With DFT (r2SCAN), we obtain for Ge5Lu2Y3 (No. 63) a volumetric mass density of 7.39 g cm⁻³, an energy above the convex hull of competing phases of 4 meV per atom, an atomization energy per atom of 4.97 eV atom⁻¹ and a DOS at the Fermi level of 0.42 per eV per atom.
Calculations on amorphous Si63Y37 oxide with a learned potential yield a specific mass of 3.371 g cm⁻³, a number density of 71.791 atoms/nm³ and a cation coordination number (average) of 4.933.